r2SCAN meta-GGA run on calcium-zirconium-magnesium-boron metallic glass (68 at.% Ca, 20 at.% Zr, 5 at.% Mg and 7 at.% B) (remark: a learned potential made the glass; the alloy has partly unmixed; this method failed its lab check) finished: total thermal conductivity (T = 100 K) = 2.42 W m-1 K-1, total thermal conductivity (T = 150 K) = 3.50 W m-1 K-1, total thermal conductivity (T = 200 K) = 4.55 W m-1 K-1, total thermal conductivity (T = 250 K) = 5.59 W m-1 K-1, total thermal conductivity (T = 400 K) = 8.64 W m-1 K-1, total thermal conductivity (T = 500 K) = 10.6 W m-1 K-1
r2SCAN meta-GGA run on nickel-tungsten-boron metallic glass (50 at.% Ni, 33 at.% W and 17 at.% B) (remark: a learned potential made the glass; this method failed its lab check) finished: total thermal conductivity (T = 100 K) = 2.03 W m-1 K-1, total thermal conductivity (T = 150 K) = 2.88 W m-1 K-1, total thermal conductivity (T = 200 K) = 3.69 W m-1 K-1, total thermal conductivity (T = 250 K) = 4.49 W m-1 K-1, total thermal conductivity (T = 400 K) = 6.91 W m-1 K-1, total thermal conductivity (T = 500 K) = 8.56 W m-1 K-1